Computed values

According to r²SCAN, Hf2ScZn6 (P6/mmm, hexagonal) has an EFG tensor eigenvalue V_zz for Sc of -2.84 ×10²¹ V/m², a η_Q(Sc) of 0.00, an unsigned quadrupole coupling constant (QCC) of Sc of 15.1 MHz, a highest nuclear quadrupole resonance frequency of scandium of 3.24 MHz, an EFG tensor eigenvalue V_zz for Hf of -28.9 ×10²¹ V/m² and a η_Q(Hf) of 0.00.
At the r²SCAN level, Sb3Ti5 (P63/mcm, hexagonal) shows a Bader volume averaged over Ti sites of 13.1 Å³ and a Bader volume averaged over Sb sites of 28.8 Å³.
At the r2SCAN+rVV10 level, Ga(010) on ZrN(001) (rock salt structure) shows a work of separation (WoS) of 1.69 J/m^2, a W_ad (capped at 2γ_metal) of 1.69 J/m^2, an angle of contact of 74 ° and an equilibrium interfacial distance d_0 of 2.46 angstrom.
According to r²SCAN, La2Pd6Zn (P-3m1, trigonal) has a La 5d projected DOS at the Fermi level (states/eV per La atom) of 0.34, a La 4f projected DOS at the Fermi level (states/eV per La atom) of 0.036, a Pd 4d projected DOS at the Fermi level (states/eV per Pd atom) of 0.085 and a Zn 3d projected DOS at the Fermi level (states/eV per Zn atom) of 0.008.
At the HSE level, Zn2TiO4 (I-42d) shows a magnetic moment per atom of 0.00 μ_B/atom.
According to r2SCAN+rVV10, Cmcm YGe(010) on Fd-3m C(110), fit 2 has a shortest interatomic distance across the interface of 2.06 angstrom.
According to r²SCAN, CMoNZr (P4mm, tetragonal) has a calculated density of 7.701 g/cm^3, an avg. NN distance r_NN of 2.175 angstrom, an a-axis length of 3.184 angstrom, a length of lattice vector c of 9.071 angstrom and an average Mo-site bond length (6 nearest neighbors) of 2.255 angstrom.
At the r²SCAN level, BaCu2S2 (Pnma, orthorhombic) shows an averaged Ba self-IFC of 86 N/m, an averaged Cu self-IFC of 46 N/m and an averaged S self-IFC of 104 N/m.